## Ge4 La3 Pd2 Pt2 [No. 71]
r²SCAN results
La 5d projected DOS at the Fermi level (states/eV per La atom): 0.81
La 4f projected DOS at the Fermi level (states/eV per La atom): 0.086
Pd 4d projected DOS at the Fermi level (states/eV per Pd atom): 0.40
Pt 5d projected DOS at the Fermi level (states/eV per Pt atom): 0.29
Ge 4s projected DOS at the Fermi level (states/eV per Ge atom): 0.034
Ge 4p projected DOS at the Fermi level (states/eV per Ge atom): 0.54